Calculated properties

YZrB4 (P6/mmm) was studied in DFT (r2SCAN), where its volume of the unit cell equals 66.86 Å³, its number of formula units Z equals 1 and its volume per atom equals 11.14 Å³.

MnAu3Cd (P21/m) was studied in hybrid DFT (HSE06), where its volume of the unit cell equals 178.6 Å³ and its number of atoms in the cell equals 10.

Within r2SCANh, Rb3Rh (Fm-3m) is found to have a volume of the unit cell (16 atoms) of 575.2 Å³.

BaPbAlBiO6 (F-43m) was studied in DFT (PBEsol), where its volume of the unit cell (Z = 4) equals 521.4 Å³ and its volume per atom equals 13.04 Å³.

Within DFT (LDA), Ge2SnSiO8 (P1) is found to have a volume of the unit cell of 184.9 Å³ and a number of formula units Z of 1.

Ga2AlP2As (I-4m2) was studied in DFT (r2SCAN), where its volume of the unit cell equals 253.4 Å³ and its number of formula units Z equals 2.

Within SCAN, Se (Pm-3m) is found to have a volume of the unit cell of 22.11 Å³, a number of atoms in the cell of 1 and a volume per atom of 22.11 Å³.

In5C3 (Pma2) was studied in DFT (r2SCAN), where its volume of the unit cell equals 1297 Å³ and its number of formula units Z equals 8.

Within MACE-MPA-0 (machine-learned potential), MgHg3S4 (Pm) is found to have a volume of the unit cell of 209.1 Å³, a number of formula units Z of 1 and a volume per atom of 26.13 Å³.

Ba3Ti2O7 (Fmm2) was studied in DFT (r2SCAN), where its volume of the unit cell (48 atoms) equals 691.2 Å³.

Ca2FeCrO5 (Ima2) was studied in r2SCAN+U, where its volume of the unit cell (Z = 4) equals 438.5 Å³ and its volume per atom equals 12.18 Å³.

Within DFT (r2SCAN), Rb2C2O4 (Cmmm) is found to have a volume of the unit cell (16 atoms) of 261.1 Å³.

Within hybrid DFT (HSE06), Ta5Ag3 (Cmm2) is found to have a volume of the unit cell of 286.1 Å³ and a number of formula units Z of 2.

Within r2SCAN+D3(BJ)+SOC, HgTe (F-43m) is found to have a volume of the unit cell of 275.8 Å³ and a number of atoms in the cell of 8.

MgCd2SSe2 (P-3m1) was studied in DFT (LDA), where its volume of the unit cell (6 atoms) equals 120.4 Å³.

Within hybrid DFT (HSE06), BiRuO4 (C2/c) is found to have a volume of the unit cell (24 atoms) of 299.5 Å³ and a volume per atom of 12.48 Å³.

LaNi2Mg (R-3m) was studied in SevenNet-l3i5 (machine-learned potential), where its volume of the unit cell (hexagonal axes) equals 234.8 Å³ and its number of atoms in the cell equals 12.

Within DFT (PBE), Li4AuInPb2 (R-3m) is found to have a volume of the unit cell (hexagonal axes, 24 atoms) of 468.1 Å³.

SrMgS2 (R-3m) was studied in DFT (PBEsol), where its volume of the unit cell (hexagonal axes, 12 atoms) equals 260.7 Å³ and its volume per atom equals 21.73 Å³.

Within hybrid DFT (HSE06), RuAgPtNiAl4 (Pmmm) is found to have a volume of the unit cell (Z = 1) of 109.7 Å³ and a volume per atom of 13.72 Å³.

Within DFT (r2SCAN), Ba3Sc2O5Cl2 (I4/mmm) is found to have a volume of the unit cell of 437.5 Å³ and a number of atoms in the cell of 24.

WMo3N4 (Cmm2) was studied in PET-OMat-S (machine-learned potential), where its volume of the unit cell equals 163.4 Å³ and its number of formula units Z equals 2.

ScHfBi (P4/nmm) was studied in revTPSS, where its volume of the unit cell equals 141.2 Å³ and its number of atoms in the cell equals 6.

Within DFT (r2SCAN), Sr2AlSi (P21/m) is found to have a volume of the unit cell of 244.5 Å³, a number of formula units Z of 2 and a volume per atom of 30.56 Å³.